r2SCAN meta-GGA gives rhombohedral Sc<sub>2</sub>Co<sub>3</sub>Al (#166) a frequency of the lowest Γ-point optical mode (negative values denote imaginary frequencies) of 70.70 cm⁻¹.
r2SCAN meta-GGA gives orthorhombic Y<sub>4</sub>GaSi<sub>3</sub> (#25) a C<sub>44</sub> of 61.0 GPa, a C<sub>55</sub> of 49.8 GPa and a C<sub>66</sub> of 92.6 GPa.
DD-RSH-CAM gives the point defect H<sub>i</sub> in monoclinic Mg<sub>5</sub>CdO<sub>6</sub> (#12) a (+/−) thermodynamic transition level above the valence band edge of 5.20 eV and a (+/−) thermodynamic transition level below the conduction band edge of 1.04 eV.
r²SCAN+rVV10 gives amorphous In<sub>0.84</sub>Sn<sub>0.06</sub>Ga<sub>0.05</sub>Zn<sub>0.05</sub>O<sub>1.51</sub> (remark: a learned potential made the glass) a ρ of 6.77 g/cm³.
HSE06 hybrid DFT predicts that Ag migration by the interstitial mechanism in WS2 (P63/mmc) (bulk 2H, charge +1) has a migration barrier within the (0 0 1) plane of 0.48 eV.
r2SCAN meta-GGA gives orthorhombic CuNiTe<sub>3</sub> (#36) a magnetization M of 0.00 μ_B/atom.
r2SCAN meta-GGA gives Ni2GaS3 (Cc) a cell volume per atom of 17.7 A^3/atom.
r²SCAN+rVV10 predicts that K3 La2 Se6 U1 (C2/m) has a cell volume per atom of 31.4 A^3/atom.
r2SCAN meta-GGA gives Y6PtS5 (C2/m) a C<sub>44</sub> of 66.8 GPa, a C<sub>55</sub> of 67.6 GPa, a C<sub>66</sub> of 52.6 GPa, a C<sub>15</sub> of -19.7 GPa, a C<sub>25</sub> of 20.9 GPa and a C<sub>35</sub> of 0.5 GPa.
r2SCAN meta-GGA predicts that orthorhombic Mg<sub>2</sub>Cd<sub>3</sub>S<sub>3</sub>Se<sub>2</sub> (#44) (+1% uniaxial strain along [001]) has a computed minimum vertical band gap of 1.853 eV.
r2SCAN meta-GGA gives tetragonal Co<sub>6</sub>GaGe (#123) a maximum on-site magnetic moment of 2.00 Bohr magnetons, a J<sub>s</sub> of 1.193 T, a Fermi-level spin polarization magnitude of 13 % and an energy change from FM to the most stable non-FM ordering of 96 meV per magnetic atom.
r2SCAN meta-GGA predicts that Y3In (Immm) has an unscreened Drude plasma energy of 3.10 eV, a minimum unscreened ħω_p over polarizations of 2.92 eV, a lowest-energy plasmon of 12.26 eV, a percentage of solar radiation absorbed by an opaque slab of 45 %, a VLT (10 nm film) of 25 % and a spectral extent of optical hyperbolicity of 0.00 eV.
DFT (PBEsol) predicts that Ti8Co3Ag (P4/mmm) has a length of lattice vector a of 2.943 Å and a c-axis lattice parameter of 20.07 Å.
optB86b-vdW predicts that orthorhombic LiGe<sub>2</sub>N<sub>3</sub> (#36) has a mass density of 4.80 g/cm³ and an energy relative to competing phases of -123 meV atom⁻¹.
r2SCAN meta-GGA gives monoclinic Sr<sub>2</sub>Au<sub>2</sub>In (#15) a spectral extent of optical hyperbolicity of 0.00 eV and an absorptive part ε<sub>2</sub> of the interband dielectric function averaged from 800 to 2500 nm of 41.
r2SCAN meta-GGA predicts that monoclinic RhSi<sub>3</sub>P<sub>3</sub> (#4) (remark: signs depend on the cell's orientation) has a piezoelectric constant e<sub>34</sub> of -0.01 C/m2 and a piezoelectric constant e<sub>36</sub> of -0.06 C/m2.